Computed values

| formula | symmetry | theory | remark | unit cell volume [Å³] | number of atoms in the cell |
|---|---|---|---|---|---|
| Ga2Al2B2AsP5 | C2 | GGA-PBEsol | doubtful: it relaxed to a cell whose proportions differ from the given one's by over 8% | 419.3 | 24 |